At the r2SCAN level, Pt3Ta [P21/m] shows a color coordinate L* of 77, a CIELAB red-green coordinate a* of 1, a CIELAB b* of -2 and a C*ab of 3. At the r2SCAN level, Cu2FePd8 [C2/m] (ε_biax = +1% in the (001) plane) shows an atomic volume of 14 Å^3/atom. At the r2SCAN+SOC level, mobile electrons in B8Bi2O15 [P-1] (remark: The electrons are so heavy that they may hop rather than move in bands, which the calculation assumes) shows a Seebeck coefficient at 300 K and a carrier concentration of 1e+18 cm⁻³ of -697 μV/K, a Seebeck coefficient at 300 K and a carrier concentration of 1e+19 cm⁻³ of -499 μV/K, a Seebeck coefficient at 300 K and a carrier concentration of 1e+20 cm⁻³ of -301 μV/K and a Seebeck coefficient at 300 K and a carrier concentration of 1e+21 cm⁻³ of -113 μV/K. According to r2SCAN, Al3Ir2Y2 [C2/m] has a spectral width of the hyperbolic regime of 0.00 eV and a mean ε2 over 800–2500 nm (interband only, no Drude term) of 31. At the r2SCAN+rVV10 level, the (201) surface of As8BeCd2Zn [P1] (remark: may be polar) shows a surface energy per unit area of 0.7 J m⁻². At the r2SCAN level, ScY5Zn4 [Pmmm] shows a bulk modulus B0 of 59 GPa. According to r2SCAN+rVV10, Ca2Ti3O8 [C2/m] has a formation enthalpy of -3.5 eV/atom. According to r2SCAN, Co2CuGe3 [P21/c] has a theoretical density of 8.21 g cm⁻³, a formation energy ΔEcp relative to the most competing phases of 61 meV/atom, a cohesive energy (E_coh) of 4.17 eV/atom and a total DOS at the Fermi energy of 0.30 per eV per atom. According to r2SCAN, Co15Hf8Sc9 [Fm-3m] has a formation enthalpy of -0.3 eV/atom. At the r2SCAN level, B3Be3F4NaO9Sr3 [R3m] shows a maximum longitudinal piezoelectric stress coefficient of 0.77 C m⁻², a maximum longitudinal piezoelectric coefficient d33* of 11.5 pC/N, a maximum piezoelectric strain constant in shear of 22.8 pC/N, a magnitude of the hydrostatic piezoelectric coefficient dh of 0.7 pC/N, a largest longitudinal piezoelectric voltage constant of 119 mV m/N and a maximum k_t² of 5.1 %. At the HSE06 level, AuLi2PS4 [I-4] shows a calculated Eg of 3.1 eV. At the r2SCAN+rVV10 level, the Pm-3m TiTc(100)/P-4m2 AlInAs2(100) [zincblende (110)] interface shows a minimum interfacial distance of 2.46 Å and an interface dipole potential step ΔV of -0.38 eV.